tetragonal Ge4Ni3Sr2Zn in #115; r²SCAN; hyperbolic spectral bandwidth Δ(ħω): 0.00 eV; average interband ε₂ between 800 and 2500 nm: 30
monoclinic BLa2Pt6Sb in #8; r²SCAN; g(E_F): 0.40 per eV per atom